DFT results

[HISS] Cl6CuPdRb2 in Fm-3m: volume of the unit cell (Z = 4) = 942.0 Å³, volume per atom = 23.55 Å³
[PBE] InO3Sc in R32: volume of the unit cell (hexagonal axes) = 378.0 Å³, number of atoms in the cell = 30
[PET-OMat-S (machine-learned potential)] CaMnCoP2 in I-4m2: volume of the unit cell (Z = 2) = 147.7 Å³
[PBEsol] Hf2Zr3C2N3 in I4/mmm: volume of the unit cell (20 atoms) = 239.7 Å³
[r²SCAN+U] Ca8La8Co7Nb8VO48 in P1: volume of the unit cell = 993.6 Å³, number of formula units Z = 1
[PET-MAD-S 1.6 (machine-learned potential)] F6LiNaZr in P312: volume of the unit cell = 119.0 Å³, number of formula units Z = 1
[r²SCAN+rVV10] KSSeTa in P63mc: volume of the unit cell (8 atoms) = 167.4 Å³
[r²SCAN+rVV10] F3InMg in Pm-3m: volume of the unit cell (Z = 1) = 66.60 Å³
[HISS] Ge2Si3Sn5 in Imm2: volume of the unit cell = 542.4 Å³, number of formula units Z = 2, volume per atom = 27.12 Å³
[r2SCAN] Ca2YbBN3 in P4/mmm: volume of the unit cell = 98.49 Å³, number of formula units Z = 1
[r2SCAN] H3NiTi in Cmcm: volume of the unit cell = 136.0 Å³, number of formula units Z = 4
[r2SCAN] Ag6Al6HgO13 in R-3: volume of the unit cell (hexagonal axes, Z = 6) = 1774 Å³, volume per atom = 11.37 Å³
[PBEsol] molybdenum diarsenide in C2/m: volume of the unit cell (12 atoms) = 199.1 Å³
[r2SCAN] MnTa5 in Cmmm: volume of the unit cell (Z = 2) = 201.8 Å³
[HSE06] Sc3Ga5O12 in Ia-3d: volume of the unit cell = 1706 Å³, number of formula units Z = 8
[HSE06] YSeF in P63/mmc: volume of the unit cell = 109.3 Å³, number of atoms in the cell = 6, volume per atom = 18.22 Å³